Simulation summary

Formula  Symmetry  System  Functional  Remark  Result
α-zirconium sulfate  -  -  r2SCAN  -  stiffness matrix element C11 136 GPa; stiffness matrix element C12 56.8 GPa; stiffness matrix element C13 55.6 GPa; stiffness matrix element C22 155 GPa; stiffness matrix element C23 51.6 GPa; stiffness matrix element C33 127 GPa
ScGeTe  P4/nmm  -  PET-MAD-S 1.6 (machine-learned potential)  -  ΔEf -0.91 eV per atom
hexagonal elpasolite Cs₂NaAlF₆(101̄1) slab  R3̄m, #166  top layer 0.5 F (out of 3 F), then F, from the bulk band edges  r2SCAN  -  surface electron affinity (EA) -0.28 eV
film of tetragonal Sn(100) on tetragonal ZrH₂(112), lattice match 4  -  -  r2SCAN+rVV10  -  W_sep 1.78 J/m2; shortest interatomic distance across the interface 2.57 Å; work function difference (Sn minus ZrH₂) 0.924 eV
ordered Hg₀.₆Zn₀.₄Te  I4̄m2, #119  -  BLYP  -  cell volume per atom 37.1 Å3/atom
film of hexagonal Pd₂Si(0001) on cubic RbCl(100)  -  -  r2SCAN+rVV10  -  shortest interatomic distance across the interface 2.70 Å; interfacial dipole shift 1.50 eV
epsilon-Ag3Sn  Pmmn  dilute Y solute  r2SCAN  it replaces Ag; with a chemical potential of 0.0 eV for the replaced atom  heat of solution with respect to the pure elemental solute -1.01 eV
La₂SiO₄(CN₂)  P2₁/c, #14  -  r2SCAN  -  hole effective mass at 3° from the a axis 1.2 m_0; hole effective mass along the b axis 3.5 m_0; mh* (3° from c*) 4.2 m_0
Ca₃LaMn₄O₁₂  Pm, #6  -  r2SCAN+U  -  stiffness matrix element C46 -2.4 GPa
RuPtGa2  P4/mmm  -  r2SCAN  -  interband contribution to ε2 at 0.5 eV 18; interband contribution to ε2 at 0.75 eV 18; interband contribution to ε2 at 1 eV 21; interband contribution to ε2 at 1.25 eV 20; interband contribution to ε2 at 1.5 eV 17; interband contribution to ε2 at 2 eV 20
LaPdAgSn₂  P4/nmm, #129  -  r2SCAN  -  ρλ product along the least favorable axis 27.6 ×10⁻¹⁶ Ω m²
Cs2RbMnO4  Imm2  spins parallel  TASK  -  magnetic moment 0.25 μB/atom
Ni₂BiAs  Pbcm, #57  -  r2SCAN  -  N(EF) 0.58 per eV per atom
Dy₂InGe₂  P4/mbm, #127  -  r2SCAN  -  Fermi-level DOS projected onto Dy 5d orbitals (per eV per Dy atom) 0.52; Fermi-level DOS projected onto In 5s orbitals (per eV per In atom) 0.26; Fermi-level DOS projected onto In 5p orbitals (per eV per In atom) 0.21; Fermi-level DOS projected onto Ge 4s orbitals (per eV per Ge atom) 0.070; Fermi-level DOS projected onto Ge 4p orbitals (per eV per Ge atom) 0.22
Ag₂CuPt₂O₆  C2/m, #12  -  HSE06  -  theoretical Eg (direct) 2.66 eV; theoretical band gap including spin-orbit coupling 2.49 eV
Ca2BiF  P21/c  C on Bi's site  r2SCAN+rVV10 with HSE06 band edges  further charges may be stable  charge-state transition level (−/0) referenced to the VBM 0.47 eV; charge-state transition level (−/0) under the CBM 1.09 eV